DFT results

crystal & space group & case & method & result \\
\hline
Al$_{2}$InSc$_{3}$N$_{6}$ & Cm & biaxial ε$_{∥}$ = -0.75%, (001) plane & r2SCAN+D3(BJ) & mean electronic relative permittivity 7.497; long-wavelength refractive index (mean over directions) 2.738 \\
AgLi & Pm$\bar{3}$m & in the ScAg lattice & DFT (PBE) & density of states within about 0.2 eV of the Fermi level 0.310 states/eV per atom \\